DFT results

La4Se3 (R-3m) by DFT-HSE06 => density of states N(E) averaged over approximately E_F ± 0.2 eV 0.514 states/eV per atom
trigonal PtFe2 (#164), at a pressure of 20 GPa by vdW-DF-C09 => density of states N(E) averaged over approximately E_F ± 0.2 eV 1.179 states/eV per atom, spin polarisation of the electronic states near the Fermi level -72.21 %, highest spin magnetic moment among all atomic sites 2.736 μ_B
tetragonal FeSc2Mg (#123), (001)-plane biaxial strain: +1% by TM => density of states N(E) averaged over approximately E_F ± 0.2 eV 0.414 states/eV per atom, E_strain 1.732 meV atom⁻¹, mean in-plane normal stress in the tension-positive convention 1.454 GPa
orthorhombic Pt2Nb5Ta3 (#38), sheared by +1.2% between the [010] and [100] axes by DFT-HSE06 => density of states N(E) averaged over approximately E_F ± 0.2 eV 0.850 states/eV per atom, E_strain 0.518 meV atom⁻¹, shear stress 0.643 GPa
trigonal PtNbHfS6 (#156), under uniaxial strain of +1% in the [11-20] direction by HSE06+D3(BJ) => density of states N(E) averaged over approximately E_F ± 0.2 eV 0.183 states/eV per atom
cubic Zn3CuTe4 (#215), ε_biax = +2% in the (110) plane, all other strains zero by r2SCAN+SOC => density of states N(E) averaged over approximately E_F ± 0.2 eV 0.508 states/eV per atom
AuPt2Hf, (110)-oriented slab, thickness of about 12 Å, with substitution of the outermost Au by Pd by DFT-HSE06 => density of states N(E) averaged over approximately E_F ± 0.2 eV 0.265 states/eV per atom
TiNb2Ru3 (P-3m1), (11-20) surface, 6.6 Å film by DFT-PBEsol => density of states N(E) averaged over approximately E_F ± 0.2 eV 0.734 states/eV per atom